Calculations on Pt2Cd3 (P-3m1, #164) with DFT-HSE06 yield a lowest ω_opt(Γ) (< 0 if imaginary) of 75.82 cm⁻¹.

With DFT-r2SCAN, we obtain for Cs2LiTlCl6 (Fm-3m, #225) a lattice parameter along the a axis of 10.44 angstrom, a crystallographic density Dx of 4.026 g cm⁻³, a mean nearest-neighbour (NN) spacing of 2.825 angstrom, a shortest bond length from Li to its first coordination sphere of 2.613 angstrom and a longest Li–X distance (X = first-shell neighbor) of 2.613 angstrom.

With r²SCAN+rVV10, we obtain for PbBAsS4 (P2_1, #4) an energy offset between the first and second valence bands of 0.00 eV.

With r²SCAN+rVV10, we obtain for Sr6Bi2SbI3 (C2/m) a ⟨V_Bader⟩(Sr) of 22.1 Å3, a ⟨V_Bader⟩(Bi) of 59.8 Å3, a ⟨V_Bader⟩(Sb) of 57.9 Å3 and a ⟨V_Bader⟩(I) of 56.3 Å3.

With r²SCAN+U, we obtain for Ba2NiTe3O12 (R-3m, #166) a Te 5p orbital occupancy per atom of 1.2, a Te 5p-band center vs. VBM (occupied states) of -6.24 eV, an O 2p orbital occupancy per atom of 5.1 and an O 2p-band center vs. VBM (occupied states) of -3.04 eV.

With DFT-r2SCAN, we obtain for ZrIrZn11 (C2/m, #12) a spectral width of the hyperbolic regime of 0.00 eV and a mean imaginary dielectric constant ε₂ due to interband transitions at wavelengths of 800 to 2500 nm of 50.

With DFT-HSE06, we obtain for HgPuI3 (P-1, #2) a computed E_gap of 1.64 eV.

Calculations on Cs2Rb3PuO6 (C2/m) with DFT-r2SCAN yield a VB effective density of states at 300 K of 2.9e+20 cm^-3, a splitting between the top valence band and the next same-spin band of 0.00 eV and an E_VBM − E_VBM(opposite spin) of 0.03 eV.